Computed values

Q: What does DFT-r2SCAN give for Y6Ir2Sn [Immm]?
A: The plasma energy is 1.67 eV, the rms electron group velocity at EF is 2.33 ×10⁵ m/s, the product of resistivity and mean free path is 45.7 ×10⁻¹⁶ Ω m², the min. plasma freq. is 1.38 eV, the max. plasma freq. is 1.81 eV and the product of resistivity and electron mean free path along the most favourable axis is 36.3 ×10⁻¹⁶ Ω m².

Q: What does DFT-r2SCAN give for MgSnP14 [Pnma]?
A: The single-crystal elastic constant C44 is 16.6 GPa, the single-crystal elastic constant C55 is 11.1 GPa and the single-crystal elastic constant C66 is 4.8 GPa.

Q: What does DFT-r2SCAN give for Zn7Ga4Al [P-3m1]?
A: The Re εr at 633 nm wavelength is -40 and the Im(ε) at 633 nm is 23.

Task: estimate the r2SCAN+U result for VOF2 (vanadyl difluoride) [Cc].
Answer: bulk modulus K 34 GPa

Task: estimate the DFT-r2SCAN result for MgHgZn2S4 [I-42m] (remark: signs depend on the cell's orientation).
Answer: piezoelectric modulus e14 0.34 C/m2 and piezoelectric modulus e36 0.21 C/m2

Q: What does r2SCAN shifted to the HSE06 gap give for Li3FeCuH6 [R-3m]?
A: The E_onset (direct absorption, α = 1/μm) is 3.53 eV, the calculated absorption onset relative to the band gap is 0.24 eV, the E_onset (direct absorption, α = 10/μm) is 3.55 eV, the optical absorption coefficient for vertical transitions at a wavelength of 589 nm is 0.00 per μm and the limiting efficiency of a 0.5-micrometre-thick solar cell based on the direct absorption spectrum is 1.1 %.

Q: What does MACE-MPA-0 (machine-learned potential) give for RbGaGeCl6 [P312]?
A: The bulk modulus K is 14 GPa.

Task: estimate the DFT-r2SCAN result for ScIn2Sn [P4/mmm].
Answer: interband contribution to ε2 at 0.5 eV 98, interband contribution to ε2 at 0.75 eV 65, interband contribution to ε2 at 1 eV 47, interband contribution to ε2 at 1.25 eV 34, interband contribution to ε2 at 1.5 eV 31 and interband contribution to ε2 at 2 eV 26

Task: estimate the r2SCAN+rVV10 result for TiF4 (titanium tetrafluoride) [P21/c].
Answer: hole density-of-states effective mass 21 m_0, valence band effective density of states Nv at 300 K 2.5e+21 cm⁻³ and energy separation ΔE to the next valence band 0.00 eV

Task: estimate the DFT-r2SCAN result for Na2C2O4 (disodium oxalate) [P21/c] (at T = 300 K).
Answer: volumetric specific heat at constant volume 2.36 MJ/(m³ K)

Q: What does DFT-r2SCAN give for MoN2 [P63/mmc]?
A: The hole polaron coupling constant (Froehlich alpha) is 0.002, the E_bind of the hole polaron is 0.13 meV, the m_pol (holes) is 0.50 m_0 and the effective longitudinal optical phonon frequency is 81 meV.

Q: What does r2SCAN+U give for Li3Ni2PtO6 [C2/m]?
A: The net spin moment is 0.2 μ_B/atom.

Q: What does r2SCAN+rVV10 give for Np(HPO3)2 [C2/m]?
A: The calculated Eg^dir is 1.65 eV and the calculated band-gap energy (incl. SOC) is 1.61 eV.

Q: What does r2SCAN shifted to the HSE06 gap give for Ba2CaB2S6 [C2/m]?
A: The E_onset (direct absorption, α = 1/μm) is 3.79 eV, the calculated absorption onset relative to the band gap is 0.64 eV, the E_onset (direct absorption, α = 10/μm) is 4.12 eV, the optical absorption coefficient for vertical transitions at a wavelength of 589 nm is 0.00 per μm and the limiting efficiency of a 0.5-micrometre-thick solar cell based on the direct absorption spectrum is 0.8 %.

Q: What does HSE06+D3 give for CSe2 (carbon diselenide) [P42/mnm]?
A: The lattice constant a is 5.724 angstrom, the c lattice constant is 6.476 angstrom, the calculated density is 2.660 g/cm^3, the ⟨dNN⟩ is 1.686 angstrom, the minimum distance from C to its nearest neighbors is 1.686 angstrom and the distance from C to its farthest first-shell neighbor is 1.686 angstrom.

Task: estimate the r2SCAN+rVV10 result for an Al(100)/Nb3B2(100) junction.
Answer: interfacial work of separation 4.11 J/m², closest atomic contact across the interface 2.21 angstrom and ΔΦ (film relative to the substrate) 0.904 eV